## monoclinic lutetium niobium selenide LuNbSe₄ [C2/c], (001) biaxial strain, ε = +1%
r2SCAN results
first-shell Se bond distance (max.): 2.996 Å
(001) out-of-plane strain: -0.793 %

## monoclinic ordered Hg₀.₂Zn₀.₈Se₀.₂Te₀.₈ [Cm], at 3 gigapascals
HSE06 results
first-shell Se bond distance (max.): 2.495 Å
change in cell volume: -5.355 %